TiRuAl2 (Fm-3m), on the lattice of TiAgAl2; DFT-LDA; calculated electronic band gap: 0.00 eV
BiInIrO6 (#163); HSE06 hybrid DFT; calculated minimum direct band gap: 0.72 eV
K2TeS2 (#36); MS2 (remark: doubtful: it includes the strain energy of another functional's geometry); ΔEf: -0.94 eV per atom
CaCoSn (#129); PBEsol+DMFT; largest persistent d-electron local moment in the paramagnet: 0.667 μB; instantaneous d-shell moment (maximum over sites): 1.512 μB; m*/m_band: 2.136
La5Si3O (#140); r2SCAN meta-GGA; ρλ product along the least favorable axis: 70.7 ×10⁻¹⁶ Ω m²; current spin polarization: 17 %
D019 Ti3Sn (#194), platinum substituting for tin, dopant: Pt, 5.56%; HSE06 hybrid DFT (remark: doubtful: the average over energy may be far from the value at the Fermi level itself, and can even change the other way); average DOS within approximately ±0.4 eV of the Fermi level: 0.719 states/eV per atom
Ir5Rh4 (Immm), (001) surface, 22.8 Å film; DFT (PBEsol); E_surf: 3.22 J/m2
Sr5Ge2Bi2 (#64); r²SCAN+rVV10; shortest Ge–Ge bond length: 2.47 Å; nearest-neighbour bond length d(Sr–Bi): 3.34 Å
La3AuGeSe7 (P63); HSE06 hybrid DFT; calculated minimum direct band gap: 2.11 eV; calculated E_gap with SO coupling: 2.01 eV; calculated direct gap Eg,dir with spin-orbit coupling included: 2.03 eV
SrWO4(101) [I4_1/a]/LiO(0001) [P6_3/mmc] heterojunction; r²SCAN+rVV10 with HSE06 band edges; barrier height for holes going from SrWO4 to LiO: -1.61 eV; barrier height for electrons going from LiO to SrWO4: -0.0219 eV
LaPtIn (#189); r2SCAN meta-GGA; ωp (E ∥ a): 2.9 eV; c-axis plasma frequency: 3.9 eV
HfZr2Se4 (#58), compare: mixture; RPBE; V_RPBE: 23.17 Å³ per atom; ΔEf (RPBE): -1.216 eV per atom
Ba2MgAu3Ga4 (#115); r2SCAN meta-GGA; perceptual lightness L*: 80; CIELAB a*: 3; b* value: 5; CIELAB chroma: 6
TiIr2Zn (#123); r2SCAN meta-GGA; ΔEf: -0.76 eV per atom
Tl2TcI4Cl2 (#12); r²SCAN+rVV10; formation energy relative to the convex hull: 0.0 meV per atom; E_coh: 2.92 eV per atom; crystal density: 6.09 g/cc; ΔHf (incl. SOC): -0.678 eV per atom
MgMn3Te4 (#115), at T = 300 K; r²SCAN+rVV10; phonon thermal conductivity along the a axis: 7.7 W/(m K); phonon thermal conductivity along b: 7.7 W/(m K); κph ∥ c: 8.6 W/(m K)
KBaCuBr4 (#11); r²SCAN+rVV10; Vzz(K): -0.51 ×10²¹ V/m²; ηQ(K): 0.32; unsigned quadrupole coupling constant (QCC) of K: 0.743 MHz; position of the highest-frequency peak in the potassium NQR spectrum: 0.378 MHz; Vzz(Ba): 6.84 ×10²¹ V/m²; ηQ(Ba): 0.87
Cu3V2O8 (P21/c), at 600 K; r2SCAN meta-GGA; grain-interior phonon thermal conductivity parallel to a at 100 nm grain size: 2.8 W/(m K); lattice thermal conductivity κL of an individual 100 nm crystallite along the b axis: 3.2 W/(m K); c-axis lattice thermal conductivity of a single 100 nm grain: 1.8 W/(m K)
Pd/InP(100) Schottky junction; r2SCAN meta-GGA; interfacial energy σ: -1.77 J/m2
ZrTaSi (#129); HSE06 hybrid DFT; lowest zone-center optical phonon frequency (negative if imaginary): 133.7 cm-1
SrCa2WN4 (Pbca); r2SCAN meta-GGA; root-mean-square displacement of Sr along one axis at 0 K: 0.043 Å; root-mean-square displacement of Ca along one axis at 0 K: 0.047 Å; root-mean-square displacement of W along one axis at 0 K: 0.028 Å; root-mean-square displacement of N along one axis at 0 K: 0.062 Å
TmCuTe2 (#156); HSE06 hybrid DFT; a-axis lattice thermal conductivity at room temperature (BTE, HSE06): 2.92 W/(m K); κ_lat along the b axis at room temperature from the phonon Boltzmann equation in HSE06: 2.92 W/(m K); κL,c (300 K, BTE, HSE06): 2.34 W/(m K); mean free path above which phonons carry half of the heat at room temperature (Boltzmann transport, HSE06): 56.0 nm; average lattice thermal conductivity without isotope scattering at room temperature from the Boltzmann transport equation using HSE06: 2.74 W/(m K); Γ_4ph/Γ_total of heat-carrying modes (300 K, BTE, HSE06): 12.3 %
berthierite (FeSb2S4) (Pnma); r²SCAN and HSE06; εs: 29.9
Zn3BeTe4 (#215), antisite zinc on the tellurium sublattice; HSE06 hybrid DFT; (-2/-1) level relative to the valence band maximum: 1.99 eV; (-2/-1) level's depth below the conduction band minimum: 0.79 eV